compound & space group & method & ω$_p$ [eV] & Fermi velocity v$_F$ (rms) [×10⁵ m/s] & interconnect figure of merit ρλ [×10⁻¹⁶ Ω m²] & minimum plasma frequency [eV] & highest plasma frequency ω$_p$ in any direction [eV] & ρλ product along the best axis [×10⁻¹⁶ Ω m²] \\
\hline
Sc3Zr3PdTe2 & P-62m & r2SCAN meta-GGA & 2.88 & 2.66 & 18.5 & 1.14 & 4.73 & 7.23 \\